Simulation summary

Within r2SCAN meta-GGA, the (100) surface of HfSb [P213] is found to have a work function of 4.05 eV.
a (100)-oriented Cu3SnO4 surface [Cm] (Sn termination above 2 Cu) was studied in r2SCAN meta-GGA, where its work function equals 4.72 eV.
Within r2SCAN meta-GGA, a (001)-oriented ScCo2CP surface [Cmcm] (Co termination above C) is found to have a work function of 4.95 eV.
Within r2SCAN meta-GGA, the (001) surface of PdSi2 [Cmce] (ending in Si over 2 Pd) is found to have a work function of 4.76 eV.
Within r2SCAN meta-GGA, the (211) surface of ThPd3 [Pm-3m] is found to have a work function of 3.80 eV.
The (001) surface of UMoC2 [Pnma] (5.5 Å film) was studied in LDA+SOC, where its work function equals 5.01 eV.
Within HSE06 hybrid DFT, a (010) film of CaMg2Cu2 (about 9 Å thick (on the ordered crystal's own axes), with In for the outermost Mg) is found to have a work function of 3.77 eV.
Within r2SCAN meta-GGA, a (10-10)-oriented NbMnGe surface [P-62m] (Mn termination above Ge) is found to have a work function of 3.99 eV.
Within r2SCAN+SOC, a (100)-oriented MgLaCuGa2 surface [I-4m2] (4.3 Å thick layer) is found to have a work function of 3.22 eV.
The (001) surface of SrPdP [P213] (12.7 Å film) was studied in GGA-PBEsol, where its work function equals 3.64 eV.
Within r2SCAN meta-GGA, the (102) surface of SrCu2Si2 [I4/mmm] is found to have a work function of 3.16 eV.
The (210) surface of Pd2AuBi [Fm-3m] was studied in RPBE, where its work function equals 4.38 eV.
a (001)-oriented NdNiSi2 surface [Cmcm] (NSP calculation) was studied in r2SCAN meta-GGA, where its work function equals 3.94 eV.
a (041)-oriented Na3Au2Bi3 surface [Cmcm] was studied in r2SCAN meta-GGA, where its work function equals 3.22 eV.
Within RPBE, a (010)-oriented CsNi20N4 surface [Cmmm] is found to have a work function of 1.04 eV.
Within r2SCAN+rVV10, a (010)-oriented LaY5Sb6 surface [C2/m] (LaYSb2 termination above Y2Sb2) is found to have a work function of 3.70 eV.
a (100)-oriented Nb5Cu4Si4 surface [I4/m] (Nb termination above Si) was studied in r2SCAN meta-GGA, where its work function equals 3.98 eV.
Within r2SCAN meta-GGA, a (101)-oriented LaMnNiGe2 surface [I-4m2] (a half-occupied layer of La termination above Mn) is found to have a work function of 2.84 eV.
a (110)-oriented IrHgIn3 surface [Pm-3m] was studied in r2SCAN meta-GGA, where its work function equals 3.96 eV.
a (301)-oriented RuRh8 surface [I4/mmm] was studied in r2SCAN meta-GGA, where its work function equals 5.13 eV.
The (110) surface of Mn2RuSi [F-43m] (ending in Mn2RuSi over Mn2RuSi) was studied in r2SCAN meta-GGA, where its work function equals 4.46 eV.
Within r2SCAN+rVV10, a (001)-oriented AuSbTe surface [C2/c] (Sb termination above Au) is found to have a work function of 4.56 eV.
Within r2SCAN+rVV10, the (111) surface of La3GdO [Pm-3m] is found to have a work function of 3.33 eV.
Within r2SCAN meta-GGA, a (001)-oriented Y6AuS5 surface [C2/m] (AuS2 termination above 3 Y) is found to have a work function of 4.38 eV.